Calculated properties

[PBE+D3(BJ)] InVAs2Cl2 (Amm2, no. 38): unit cell volume (Z = 2) = 300.3 Å³
[r2SCAN] Y3Hf4N8 (C2/m, no. 12): unit cell volume = 408.6 Å³, number of atoms in the cell = 30
[r2SCAN] Sr4BaO5 (I4/mmm, no. 139): volume of the conventional unit cell = 361.6 Å³, number of formula units Z = 2
[r2SCAN] GdLuCu2Ge2 (Pmn2_1, no. 31): unit cell volume = 222.6 Å³, number of formula units Z = 2
[MACE-MPA-0 (machine-learned potential)] CsRbNiC2 (P-6m2, no. 187): conventional cell volume = 131.0 Å³, number of formula units Z = 1, volume per atom = 26.21 Å³
[r2SCAN+rVV10] CsRbSnF4 (Pnma, no. 62): volume of the conventional unit cell (28 atoms) = 624.1 Å³
[r2SCAN] TlBr (P6_3/mmc, no. 194): volume of the conventional unit cell (Z = 2) = 148.1 Å³
[r2SCAN+rVV10] Mn5As2Te2 (P-3m1): volume of the conventional unit cell (9 atoms) = 186.7 Å³
[r2SCAN+rVV10] Na6TlTe2 (P3m1, no. 156): volume of the unit cell = 1116 Å³, number of formula units Z = 4
[PBE] NaSbS2 (P2/c, no. 13): unit-cell volume (Z = 2) = 189.9 Å³
[PBEsol+D3] RbAlSe2 (C2/c, no. 15): unit cell volume = 482.3 Å³, number of atoms in the cell = 16
[PBEsol] Pb2SnZnS4 (Pm): cell volume V = 215.3 Å³, number of atoms in the cell = 8, volume per atom = 26.91 Å³